Simulation summary

Task: estimate the DFT (r2SCAN) result for Mg3Pd2Zn4 [C2/m].
Answer: V<sub>zz</sub>(Pd) -2.10 ×10²¹ V/m², η of the EFG at Pd 0.76, absolute value of the nuclear quadrupole coupling constant of palladium 33.5 MHz and position of the highest-frequency peak in the palladium NQR spectrum 9.21 MHz

Task: estimate the DFT (r2SCAN) result for Ta<sub>2</sub>Zn<sub>2</sub>O<sub>7</sub> [C2/c].
Answer: band center of the strongest IR absorption 606 cm⁻¹, absolute infrared intensity of the most intense band 1899 km/mol, sum of infrared (IR) band intensities 9885 km/mol and ω<sub>LO</sub>,max 968 cm⁻¹